We ran AM05 on MoZrW2C4 [P2/m] (remark: doubtful: it includes the strain energy of another functional's geometry) and found that its energy of formation is -0.14 eV/atom. We ran r²SCAN on MnPt3Zn4 [I4/mmm] and found that its energy of formation is -0.50 eV/atom. We ran r²SCAN on Ba₃Y₄O₉ [R3̄c] and found that its energy of formation is -3.48 eV/atom. When Cd₂MgZn₃Te₆ [P1] is calculated with DFT-LDA (remark: doubtful: it includes the strain energy of another functional's geometry), the energy of formation is -0.46 eV/atom. We ran r2SCAN+rVV10 on FrCl [Fm-3m] and found that its energy of formation is -2.22 eV/atom. When Cs₄RbAu₄ [I4/m] is calculated with r²SCAN, the energy of formation is -0.28 eV/atom. We ran vdW-DF-cx on Pt4Au5 [I4/mmm] and found that its energy of formation is 0.02 eV/atom. We ran GGA-PBEsol on BeCdSe2 [Pmc21] and found that its energy of formation is -0.64 eV/atom. When HfCuGa5 [P4/mmm] is calculated with PET-OMat-S (machine-learned potential), the energy of formation is -0.19 eV/atom. When NiPdO₂ [I4₁22] is calculated with SCAN+rVV10 (remark: doubtful: it includes the strain energy of another functional's geometry), the energy of formation is -0.92 eV/atom. When BaCa₂MgPd [P4/mmm] is calculated with r²SCAN, the energy of formation is -0.31 eV/atom. We ran MACE-MPA-0 (machine-learned potential) on Mg₄InGaAs₂N₈ [Pm] and found that its energy of formation is -0.45 eV/atom. When Au₅Ag [P4/mmm] is calculated with r²SCAN, the energy of formation is -0.02 eV/atom. We ran r²SCAN on Pd₂PtZn₂ [Cmmm] and found that its energy of formation is -0.45 eV/atom. We ran r2SCAN+rVV10 on Rb₂Ag₂SiS₄ [C2/c] and found that its energy of formation is -0.92 eV/atom. When W₂Ru₃Pt₃ [P6̄m2] is calculated with PET-OMat-S (machine-learned potential), the energy of formation is -0.18 eV/atom.